AlCr₃ (space group Pm3̄n, No. 223) was studied in r²SCAN, where its volume of the conventional unit cell (8 atoms) equals 116.2 Å³.
Within SevenNet-0 (machine-learned potential), CsCuLi₂S₂ (space group P6̄m2, No. 187) is found to have a volume of the unit cell of 141.4 Å³ and a number of atoms in the cell of 6.
Within GGA-PBE, In2PN (space group P-4m2) is found to have a cell volume (4 atoms) of 83.33 Å³ and a volume per atom of 20.83 Å³.
Within GGA-PBE, NNbSiZr (space group R3m, No. 160) is found to have a unit cell volume (hexagonal axes, 12 atoms) of 179.4 Å³ and a volume per atom of 14.95 Å³.
Within HSE, CoNb₁₀Rh (space group C2/m, No. 12) is found to have a cell volume V (24 atoms) of 401.4 Å³.
La2CuNiO6 (space group P21/c) was studied in r²SCAN, where its conventional cell volume (Z = 2) equals 227.0 Å³ and its volume per atom equals 11.35 Å³.
NbRhTa₁₄ (space group Cmmm, No. 65) was studied in r²SCAN, where its unit cell volume equals 566.1 Å³ and its number of atoms in the cell equals 32.
Y2V2AlSb (space group Amm2) was studied in GGA-PBEsol (remark: not the ground state), where its unit cell volume equals 253.9 Å³ and its number of atoms in the cell equals 12.
Within PET-OMat-S (machine-learned potential), GaInNa₂Se₄ (space group I4̄, No. 82) is found to have a unit cell volume of 475.4 Å³ and a number of formula units Z of 2.
C16H14N4O3S (space group P-1) was studied in r²SCAN+rVV10, where its unit cell volume equals 730.4 Å³ and its number of atoms in the cell equals 76.
Within r²SCAN+rVV10, AlCd (space group P6₃/mmc, No. 194) is found to have a conventional cell volume of 226.6 Å³ and a number of formula units Z of 6.
Within PET-OMat-S (machine-learned potential), La2AuAgAl6 (space group P4mm) is found to have a unit cell volume (Z = 1) of 211.7 Å³.
Cu₄Ni₂SbSn₇ (space group Pm, No. 6) was studied in GGA-PBEsol, where its volume of the conventional unit cell equals 269.4 Å³ and its number of atoms in the cell equals 14.
Within r²SCAN, zinc-blende GeSi is found to have a unit cell volume of 170.5 Å³ and a number of formula units Z of 4.
Within r²SCAN, CNiTi (space group P6̄2m, No. 189) is found to have a volume of the unit cell of 86.67 Å³ and a number of formula units Z of 3.
Zr4Rh4SbAs3 (space group P-43m) was studied in PET-OMAD-S (machine-learned potential), where its unit cell volume equals 226.2 Å³ and its number of formula units Z equals 1.
BiO₆PaRa₂ (space group R3̄, No. 148) was studied in r²SCAN, where its unit cell volume (hexagonal axes) equals 541.2 Å³ and its number of formula units Z equals 3.
Within r²SCAN, YNiBi2 (space group P4/nmm) is found to have a cell volume V (Z = 2) of 192.5 Å³ and a volume per atom of 24.06 Å³.
Ni₄SnY (space group Cmmm, No. 65) was studied in OFR2, where its volume of the conventional unit cell equals 177.5 Å³ and its number of atoms in the cell equals 12.
Within GGA-PBEsol, FeNi₂Pt (space group Pm, No. 6) is found to have a unit cell volume (Z = 3) of 142.7 Å³ and a volume per atom of 11.89 Å³.
Au4In (space group Imma) was studied in r²SCAN+rVV10, where its conventional cell volume equals 363.9 Å³, its number of formula units Z equals 4 and its volume per atom equals 18.20 Å³.
BiRh₂Sb (space group P2₁/m, No. 11) was studied in r²SCAN+rVV10, where its unit cell volume equals 155.0 Å³ and its number of atoms in the cell equals 8.
Within r²SCAN, hexagonal C₃Fe₇ is found to have a unit cell volume (20 atoms) of 182.6 Å³.
Al₈Ge₁₀Tc₉ (space group I4mm, No. 107) was studied in GGA-PBEsol, where its unit-cell volume (Z = 2) equals 758.7 Å³.